Calculated properties

r2SCAN predicts that La2HfIn9 (P4/mmm) has an energy above hull of 32 meV/atom, a cohesive energy of 3.43 eV/atom, a states at Fermi level of 0.40 per eV per atom, an unenhanced Sommerfeld coefficient of 11.4 mJ/(mol K²), a density of 8.12 g/cm³ and a formation energy with spin-orbit coupling of -0.445 eV/atom.
r2SCAN predicts that SrPdCu2Ga4 (R-3m) has an energy above hull of 100 meV/atom, a cohesive energy of 3.49 eV/atom, a states at Fermi level of 0.32 per eV per atom, an unenhanced Sommerfeld coefficient of 6.00 mJ/(mol K²) and a density of 6.92 g/cm³.
r2SCAN gives Y2Pd4Zn5 (Fmmm) an energy above hull of 54 meV/atom, a cohesive energy of 3.55 eV/atom, a states at Fermi level of 0.48 per eV per atom, an unenhanced Sommerfeld coefficient of 12.4 mJ/(mol K²) and a density of 7.89 g/cm³.
harmonic phonons in HSE06 (as a correction to r²SCAN's) predicts that La2Zr2O7 (Fd-3m) has a vibrational entropy at 298 K by HSE06 of 245 J/(mol K), a harmonic heat capacity at 298 K by HSE06 of 221 J/(mol K), a ratio of the lowest phonon gap's upper edge to its lower (1 if there is no gap) by HSE06 of 1.17, a highest phonon at Γ without the LO shift by HSE06 of 747 cm⁻¹, a most imaginary phonon (negative, or 0 if there is none) by HSE06 of 0 cm⁻¹ and a lowest optical phonon at Γ (negative if imaginary) by HSE06 of 47 cm⁻¹.
r2SCAN gives Ce2WMoN6 (P2_1/c) an energy above hull of 1 meV/atom, a cohesive energy of 6.18 eV/atom, a states at Fermi level of 0.55 per eV per atom, an unenhanced Sommerfeld coefficient of 13.0 mJ/(mol K²), a density of 8.83 g/cm³ and a formation energy with spin-orbit coupling of -1.154 eV/atom.
PET-MAD, harmonic, on a structure that the potential relaxed and DFT didn't gives Cd3Be2O5 (Pca21) a ratio of the lowest phonon gap's upper edge to its lower (1 if there is no gap) by a learned potential of 1, a zero-point energy by a learned potential of 70.9 meV per atom and a vibrational entropy at 298 K by a learned potential of 194 J/(mol K).
r2SCAN gives Ag3In with copper occupying 2 out of 15 silver sites a volume change on forming from the elements of -6.16 %, a heat of formation of -0.0183 eV/atom and an energy above competing phases of 0.027 eV/atom.
r2SCAN predicts that Ag2BiAlS4 (Pmn2_1) has a vibrational entropy (50 K) of 62.4 J/(mol K), a vibrational entropy (100 K) of 128.8 J/(mol K), a vibrational entropy (200 K) of 228.8 J/(mol K), a vibrational entropy (298 K) of 299.2 J/(mol K), a vibrational entropy (600 K) of 432.0 J/(mol K) and a vibrational entropy (1000 K) of 532.0 J/(mol K).
r2SCAN predicts that Sc2Co5SiB2 (P4/mbm) has an energy above hull of 0.0 meV/atom, a cohesive energy of 5.40 eV/atom, a states at Fermi level of 0.25 per eV per atom, an unenhanced Sommerfeld coefficient of 5.8 mJ/(mol K²) and a density of 6.71 g/cm³.
r2SCAN predicts that TlCoTaS3 (P2_1/m) has an energy above hull of 23 meV/atom, a cohesive energy of 4.77 eV/atom, a states at Fermi level of 0.19 per eV per atom, an unenhanced Sommerfeld coefficient of 2.70 mJ/(mol K²), a density of 7.27 g/cm³ and a formation energy with spin-orbit coupling of -0.808 eV/atom.
PBEsol+DMFT gives VTeSe (P2/m) an electronic heat capacity coefficient γ of 15.363 mJ/(mol K²).
PBEsol+DMFT predicts that V3AuN (P4/mmm) (at the lattice parameters of Mn3AuN) has an electronic heat capacity coefficient γ of 20.720 mJ/(mol K²).